Calculated properties

- CaLa12Ag3Ge4S28 (P3): r2SCANh unit cell volume (48 atoms) 1123 Å³
- Ti5Sb (Cmmm): r²SCAN cell volume V 212.2 Å³, number of atoms in the cell 12, volume per atom 17.69 Å³